Calculated properties

compound & space group & theory & mass of the electrons' large polaron [mₑ] & Fröhlich coupling α of the electrons & binding of the electrons' large polaron [meV] & Fröhlich coupling α of the holes & binding of the holes' large polaron [meV] & mean energy of the longitudinal polar phonons [meV] \\
\hline
MgBeSe$_{2}$ & I-42d, tetragonal & r²SCAN+rVV10 & 0.431 & 0.70 & 36.7 & 1.06 & 55.7 & 52 \\